{"formula": "LiUNpSe4 (lithium uranium neptunium selenide)", "sg": "Imma, orthorhombic", "case": "Np-237 Mossbauer data", "xc": "r2SCAN+rVV10", "neptunium isomer shift referenced to NpAl2 [mm/s]": 17}
{"formula": "NpFeRh2 intermetallic", "sg": "P4/mmm, tetragonal", "case": "Np-237 Mossbauer data", "xc": "r2SCAN", "neptunium isomer shift referenced to NpAl2 [mm/s]": -36}